Calculated properties

crystal & symmetry & theory & result \\
\hline
BeCd4S4Se & P1 & GGA-PBEsol & cell volume V (10 atoms) 227.8 Å³ \\
Br4Cl2Cs2Hf & C2/m & r2SCAN+rVV10 & cell volume V 592.6 Å³; number of formula units Z 2 \\
Al & Fm-3m & EAM (force field) & cell volume V (4 atoms) 66.44 Å³ \\
Cl4SSe3Y4 & Fmm2 & MACE-MPA-0+D3(BJ) (machine-learned potential) & cell volume V (48 atoms) 1338 Å³ \\
Mo5TaW2 & P4_2/mmc & GGA-PBEsol & cell volume V (16 atoms) 249.8 Å³ \\
Mg3Hg3S4Se2 & P4mm & BEEF-vdW & cell volume V 258.1 Å³; number of atoms in the cell 12 \\
As2Au3CsRb2 & R-3m & r2SCAN meta-GGA & cell volume V (hexagonal axes) 746.5 Å³; number of atoms in the cell 24; volume per atom 31.10 Å³ \\
As2Ga2In3P3 & Imm2 & GAM & cell volume V (20 atoms) 513.3 Å³; volume per atom 25.66 Å³ \\
Cu2In4Sr3 & C2/m & r2SCAN meta-GGA & cell volume V (18 atoms) 490.3 Å³ \\
PtS6Sn2 & C2/m & SevenNet-0+D3(BJ) (machine-learned potential) & cell volume V 371.8 Å³; number of atoms in the cell 18 \\
NaAlSiO4 & P1 & r2SCAN+rVV10 & cell volume V 573.7 Å³; number of formula units Z 6; volume per atom 13.66 Å³ \\
LiO5PV & Aem2 & r2SCAN meta-GGA & cell volume V 346.3 Å³; number of formula units Z 4 \\
Br3Fr2I2K3 & C2/m & GGA-PBEsol & cell volume V 889.6 Å³; number of atoms in the cell 20 \\
BaCdPt & Cmcm & PET-MAD-S 1.6 (machine-learned potential) & cell volume V (12 atoms) 341.8 Å³ \\
B2Ir5Sc2W & P4/mbm & r2SCAN meta-GGA & cell volume V (20 atoms) 276.2 Å³ \\
Mg2Sc2Sn2O9 & P-3c1 & r2SCAN meta-GGA & cell volume V 344.4 Å³; number of atoms in the cell 30 \\
wurtzite SeZn & - & r2SCAN meta-GGA & cell volume V (4 atoms) 90.98 Å³ \\
Fe8Hf3Ta & P3m1 & GGA-PBE & cell volume V 166.6 Å³; number of formula units Z 1 \\
K2RbBiI6 & Fm-3m & PET-MAD-S 1.6 (machine-learned potential) & cell volume V (Z = 4) 2148 Å³; volume per atom 53.71 Å³ \\
Ba3CrO9Sn2 & C2/m & r2SCAN+U & cell volume V 402.3 Å³; number of atoms in the cell 30; volume per atom 13.41 Å³ \\
CoPt2Si6 & P-3m1 & SevenNet-l3i5 (machine-learned potential) & cell volume V (9 atoms) 133.5 Å³; volume per atom 14.83 Å³ \\
C2MoSi & P6_3mc & GGA-PBEsol & cell volume V 91.96 Å³; number of formula units Z 2 \\
CuNiF7 & P-1 & r2SCAN meta-GGA & cell volume V (18 atoms) 233.1 Å³ \\
Ti3SnC & P4/mbm & GGA-PBEsol & cell volume V (Z = 2) 147.8 Å³ \\
Cl2Mg & P4_2/mnm & r2SCAN meta-GGA & cell volume V (6 atoms) 131.4 Å³ \\
GePbSn2Te4 & R3m & r2SCAN+rVV10 & cell volume V (hexagonal axes) 749.8 Å³; number of atoms in the cell 24; volume per atom 31.24 Å³ \\
Sb2Sr4Te & I-42d & r2SCAN+rVV10 & cell volume V (28 atoms) 983.4 Å³; volume per atom 35.12 Å³ \\
Au4Sb4Sr & I4/m & GGA-PBEsol & cell volume V 485.2 Å³; number of formula units Z 2 \\
Ag2Ba5Bi & I4/mcm & r2SCAN meta-GGA & cell volume V 1321 Å³; number of formula units Z 4 \\
MgS4Ta2 & Pnnm & GGA-PBEsol & cell volume V 245.4 Å³; number of atoms in the cell 14 \\
α-OSn & - & rev-vdW-DF2 & cell volume V 71.65 Å³; number of atoms in the cell 4; volume per atom 17.91 Å³ \\
CrRu2V5 & I4/mmm & r2SCAN meta-GGA & cell volume V (16 atoms) 208.2 Å³ \\